Simulation summary

1. Mg$_{6}$MnS$_{8}$(110) surface [Fm$\bar{3}$m, No. 225], a half-occupied layer of S termination above a half-occupied layer of Mg, a half-occupied layer of S and Mg$_{2}$MnS$_{4}$: r²SCAN local moment on the manganese atoms nearest the surface 3.04 μ_B
2. Rh$_{2}$TaV [P4/mmm, No. 123]: r²SCAN size of the V NMR quadrupolar coupling C$_{Q}$ 2.66 MHz, max. NQR freq. (V) 0.569 MHz, electric field gradient V$_{zz}$ at Rh 1.52 ×10²¹ V/m², η of the EFG at Rh 0.04